Computed values

## SrAu2Ga [No. 62]
r²SCAN results
unit cell volume (Z = 4): 354.2 Å³
volume per atom: 22.14 Å³

## YHO2 [No. 11]
GGA-PBE results
unit-cell volume (8 atoms): 90.03 Å³

## ordered Ge0.25Si0.75 [No. 63]
r²SCAN results
conventional cell volume (16 atoms): 331.0 Å³
volume per atom: 20.69 Å³

## NaLaMg7As6 [No. 149]
r²SCAN results
unit cell volume (Z = 1): 347.4 Å³

## CsKTl2Se4 [No. 97]
HSE results
volume of the conventional unit cell: 527.4 Å³
number of atoms in the cell: 16

## Na2NpPuCl8 [P2/m]
r²SCAN+rVV10 results
unit cell volume: 338.0 Å³
number of atoms in the cell: 12

## BaSrF2 [No. 166]
r²SCAN results
unit cell volume (hexagonal axes): 340.8 Å³
number of formula units Z: 3
volume per atom: 28.40 Å³

## CsTl4I5 [No. 63]
r²SCAN+rVV10 results
volume of the conventional unit cell (Z = 4): 1626 Å³
volume per atom: 40.65 Å³

## WRu8 [No. 139]
GGA-PBEsol results
unit-cell volume (18 atoms): 245.5 Å³

## Ca2NiCoN2 [No. 132]
r²SCAN results
unit cell volume (Z = 2): 176.5 Å³
volume per atom: 14.71 Å³

## NaIO3 [No. 62]
r²SCAN+rVV10 results
unit cell volume: 286.0 Å³
number of atoms in the cell: 20

## Pt2CuLi [No. 47]
MACE-MPA-0 (machine-learned potential) results
unit cell volume (Z = 1): 54.87 Å³

## Fe4Ti3Si [No. 229]
mBEEF results
unit cell volume (16 atoms): 190.0 Å³

## Ta2TiIr [No. 225]
r²SCAN results
unit cell volume (Z = 4): 258.8 Å³
volume per atom: 16.18 Å³

## Ca4Sb6O19 [No. 197]
r²SCAN results
unit cell volume: 790.0 Å³
number of atoms in the cell: 58
volume per atom: 13.62 Å³

## Sc2WO6 [P42/mnm]
HSE results
unit-cell volume: 210.1 Å³
number of formula units Z: 2

## TiNi2Si2 [I4/mmm]
PET-OMat-S (machine-learned potential) results
cell volume (10 atoms): 129.3 Å³

## NiCuSb2 [No. 164]
HSEsol results
cell volume (Z = 1): 70.68 Å³

## rock-salt BaTe
r²SCAN results
volume of the unit cell: 355.9 Å³
number of formula units Z: 4

## rutile GeO2 [P42/mnm]
vdW-DF-C09 results
unit cell volume (Z = 2): 58.03 Å³

## Mg2CdHgS3Se [No. 6]
MACE-MPA-0 (machine-learned potential) results
unit cell volume: 206.8 Å³
number of atoms in the cell: 8

## Sc2Hf2Co3 [No. 166]
r²SCAN results
cell volume (hexagonal axes, Z = 3): 360.1 Å³

## ordered Hf0.5Ti0.5O2 [No. 30]
GGA-PBE results
volume of the unit cell: 138.2 Å³
number of atoms in the cell: 12
volume per atom: 11.51 Å³

## Ta3NbRe2 [No. 123]
vdW-DF-cx results
unit cell volume: 99.19 Å³
number of formula units Z: 1